DFT results

Formula & Symmetry & Case & Method & Remark & Result & expt. \\
\hline
SnGeC & P-3 & - & DFT-r2SCAN & - & heat of formation 0.0 eV/atom & - \\
orthorhombic La$_2$CuAu & Pmn2$_1$ & - & DFT-r2SCAN & - & ε″ (interband, 3 eV) 6.9; ε″ (interband, 5 eV) 5.3 & - \\
monoclinic HfB$_2$O$_5$ & P2$_1$/c & - & DFT-r2SCAN & - & rms vibrational amplitude of hafnium along a single axis at T = 0 K 0.026 angstrom; rms vibrational amplitude of boron along a single axis at T = 0 K 0.047 angstrom; rms vibrational amplitude of oxygen along a single axis at T = 0 K 0.048 angstrom & - \\
hexagonal ThRhSn & P-62m & wavelength: 633, thickness: 10 & r²SCAN, from the optical spectrum & - & conduction-electron plasma energy 2.15 eV & - \\
tetragonal CaRhNiSn$_2$ & I-4m2 & - & DFT-PBEsol & - & frequency of the lowest Γ-point optical mode (negative values denote imaginary frequencies) 62.77 cm-1 & - \\
hexagonal P$_4$O$_{10}$ & - & - & vdW-DF2 & - & heat of formation -1.9 eV/atom & formation enthalpy = -713.2 kcal/mol, or -2.209 eV/atom (hexagonal (H form), 298 K) \\
Cu2MgCr4S8 & R-3m & - & DFT-r2SCAN & - & Cu-projected mean phonon frequency 119 cm-1; Mg-projected mean phonon frequency 237 cm-1; Cr-projected mean phonon frequency 232 cm-1; S-projected mean phonon frequency 271 cm-1 & - \\
rhombohedral FeNi$_3$ & R-3m & - & r²SCAN+SOC & - & total spin magnetisation (μ₀M_spin) 1.35 T & FeNi3 (Pm-3m): saturation magnetisation = 1.21 T (aged for maximum atomic ordering, approximate value) \\
tetragonal Sc$_2$V$_2$Ge$_2$N & I4/mmm & - & DFT-r2SCAN & - & stiffness matrix element C$_{11}$ 212 GPa; stiffness matrix element C$_{12}$ 64.0 GPa; stiffness matrix element C$_{13}$ 49.9 GPa; stiffness matrix element C$_{33}$ 247 GPa; stiffness matrix element C$_{44}$ 57.5 GPa; stiffness matrix element C$_{66}$ 87.3 GPa & - \\
monoclinic NaAsS$_2$ & P2$_1$/c & (100) surface plane & DFT-r2SCAN & - & E$_{surf}$ 0.1 J m⁻² & - \\
hexagonal WSe$_2$(0001) covered by rhombohedral NaHF$_2$(01-12) & - & - & r²SCAN+rVV10 & - & ideal work of separation 0.223 J m⁻²; minimum interfacial distance 3.17 angstrom; interfacial dipole energy -0.0255 eV & - \\
tetragonal CH$_3$NdO$_7$S & P4$_3$ & - & r²SCAN+rVV10 & - & modulus of rigidity (G) 26.9 GPa; Young's modulus 67.5 GPa; Poisson's ratio 0.26; calculated density 3.68 g cm⁻³; bulk modulus B 45.5 GPa; universal anisotropy index (5G_V/G$_R$ + K$_V$/K$_R$ − 6) 1.2 & - \\
Mg$_{0.5}$Mn$_{0.5}$Se & P6$_3$mc & randomly substituted solid solution & r²SCAN+rVV10 & - & calculated density 3.87 g cm⁻³; excess volume relative to Vegard's law 0.4 % & - \\
AgHg3SbO6 & R-3c & - & DFT-r2SCAN & - & V$_{zz}$(O) 9.20 ×10²¹ V/m²; oxygen electric field gradient (EFG) asymmetry parameter 0.95; abs(C$_Q$) for O 5.69 MHz; highest O NQR frequency 1.52 MHz & - \\
InAsS & P21/m & at 300 K & r²SCAN+rVV10 & - & κ$_{ph}$ ∥ a 1.6 W m-1 K-1; LTC along the b-axis 2.0 W m-1 K-1; lattice thermal conductivity along the c axis 0.89 W m-1 K-1 & - \\
orthorhombic K$_2$CuNbSe$_4$ & Fddd & holes & HSE06+SOC & - & thermoelectric power (TEP) at 600 K with doping of 1e+18 per cubic centimetre 725 μV/K; thermoelectric power (TEP) at 600 K with doping of 1e+19 per cubic centimetre 527 μV/K; thermoelectric power (TEP) at 600 K with doping of 1e+20 per cubic centimetre 330 μV/K; thermoelectric power (TEP) at 600 K with doping of 1e+21 per cubic centimetre 153 μV/K & - \\
monoclinic CsCaMnCl$_6$ & C2 & - & DFT-PBEsol & - & Θ$_D$ (elastic) 147.6 K & - \\
triclinic Ta$_3$S$_5$ & P1 & (001) surface plane, outermost layer Ta, subsurface S and S & DFT-r2SCAN & - & WF 4.5 eV & - \\
tetragonal ScVAu$_4$ & P4/mmm & - & DFT-r2SCAN & metallic, and in good metals electrons carry most of the heat & ratio of bulk to shear moduli (K/G) 2.63; longitudinal speed of sound 3.86 km s⁻¹; speed of sound (transverse waves) 1.94 km s⁻¹; average sound velocity 2.17 km s⁻¹; Debye temperature 249 K; minimum lattice thermal conductivity κ$_{min}$ 0.64 W m-1 K-1 & - \\
monoclinic Sr$_2$ScTaS$_6$ & P2$_1$/c & n-type carriers & r²SCAN+SOC & The undoped crystal's own electrons and holes change the coefficient by 10 μV/K or more up to 10¹⁸ per cm³ at 900 K, and the second set's often at heavier doping and lower temperature too. Those values hang on the gap, and on giving electrons and holes the same relaxation time. r2SCAN usually makes a gap too narrow. HSE06 gives these bands a gap of 1.62 eV & thermoelectric power (TEP) at 900 K with doping of 1e+18 per cubic centimetre -689 μV/K; thermoelectric power (TEP) at 900 K with doping of 1e+19 per cubic centimetre -504 μV/K; thermoelectric power (TEP) at 900 K with doping of 1e+20 per cubic centimetre -308 μV/K; thermoelectric power (TEP) at 900 K with doping of 1e+21 per cubic centimetre -122 μV/K & - \\
monoclinic CuZr$_{24}$W$_7$N$_{48}$ & Cm & (021) surface plane & DFT-r2SCAN & - & E$_{surf}$ 1.0 J m⁻² & - \\
Cd3WN4 & I-42m & - & PET-OMAD-S (machine-learned potential) & - & isotropic shear modulus μ (Hill approximation) 39.05 GPa; Young's modulus E in the Hill approximation 106.2 GPa; elastic stiffness c11 165.5 GPa; elastic stiffness c12 106.5 GPa; elastic stiffness c13 106.8 GPa; elastic stiffness c33 165.0 GPa & - \\
monoclinic Cu$_2$GeSe$_3$(010) covered by fcc Cu(111) & - & - & r²SCAN+rVV10 & this method failed a lab check: work of separation & ideal work of separation 1.69 J m⁻² & - \\
monoclinic Ac$_2$AgIn$_3$ & Cm & - & DFT-r2SCAN & - & position of the reflectivity dip 650 nm; dip reflectance 53 % & - \\